Computed values

- BaY2Pd3 in P4/mmm: r²SCAN E_surf for the lowest-energy termination of the most easily formed face 0.52 J/m²